1. potassium silver carbonate [Pcca]: DFT-r2SCAN K0 39 GPa
2. C2/m TiO(201) grown on P6/mmm ZrB2(0001): r2SCAN+rVV10 W_sep 4.61 J m-2, shortest distance across the interface 2.20 Å, work function of TiO minus that of ZrB2 -3.14 eV
3. Sc2Sr2BaO6 [I4/mmm]: DFT-r2SCAN calculated minimum direct energy gap 2.35 eV
4. SnInZr6 [P-6m2], (10-10) face, outermost layer ZrSn, subsurface 2 Zr: DFT-r2SCAN E_vac − EF 3.93 eV
5. HgMg3Se4 [P-43m], (110) face: r2SCAN+rVV10 E_surf 0.55 J m-2
6. Sr4Mn3Ge3O15 [P63/m]: DFT-r2SCAN dNN(Ge–O) 1.75 Å, dNN(Mn–O) 1.90 Å, dNN(Sr–O) 2.48 Å
7. SrPdCuGe2 [I-4m2], at 12 GPa: DFT-r2SCAN ΔV/V -10.39 %
8. CuMn4Zr5 [P4/mmm]: DFT-r2SCAN relative change in magnetic moment per unit volumetric strain, (dM/M)/(dV/V) 0.86, bulk modulus of elasticity 87.9 GPa
9. Ga9Mn2Sc3 [Immm]: DFT-r2SCAN number of 3d electrons per scandium atom in filled states 1.9, normalized first moment of the occupied Sc 3d projected density of states about EF -2.03 eV, number of 3d electrons per manganese atom in filled states 5.7, normalized first moment of the occupied Mn 3d projected density of states about EF -2.68 eV, number of 4s electrons per gallium atom in filled states 1.0, normalized first moment of the occupied Ga 4s projected density of states about EF -7.38 eV
10. C2H8NO3P [P212121]: r2SCAN+rVV10 single-crystal elastic constant C11 65.5 GPa, single-crystal elastic constant C12 5.8 GPa, single-crystal elastic constant C13 13.7 GPa, single-crystal elastic constant C22 27.9 GPa, single-crystal elastic constant C23 18.4 GPa, single-crystal elastic constant C33 33.2 GPa
11. NiBaAs2 [Fmm2]: DFT-r2SCAN dNN(Ni–As) 2.35 Å, first-neighbor distance r(As–As) 2.47 Å, dNN(Ba–As) 3.33 Å
12. NbMoVS6 [Cm], -2% biaxial strain in the (001) plane: r2SCAN+D3(BJ) average volume per atom 17.4 Å^3/atom
13. amorphous N-Si-H (32 at.% Si and 30 at.% H, balance N, density 2.581 g/cm³): DFT-r2SCAN (remark: a learned potential made the glass) static relative permittivity εr 7.34
14. Tc2MoW [Fm-3m], (210) face: DFT-r2SCAN E_surf 3.07 J m-2
15. In3AgBa [Cmcm]: DFT-r2SCAN bare intraband plasma frequency ħω_p 4.72 eV, smallest principal value of unscreened ħω_p 4.17 eV, lowest-energy plasmon 10.17 eV, plasmonic quality factor −ε1/ε2 at 633 nm 0.32, solar energy absorption of an opaque layer 38 %, VLT (10 nm film) 29 %
16. CuNi6Cr [P4/mmm]: DFT-r2SCAN Cr 3d partial density of states at the Fermi level per eV per Cr atom 0.99, Ni 3d partial density of states at the Fermi level per eV per Ni atom 0.92, Cu 3d partial density of states at the Fermi level per eV per Cu atom 0.25